Computed values

Compound  Space group  Method  Result
CaMgO2  C2/c  r2SCAN+U  unit cell volume (Z = 8) 372.8 Å³
PNCl2  Cmc21  r2SCAN+rVV10  cell volume (16 atoms) 362.6 Å³; volume per atom 22.66 Å³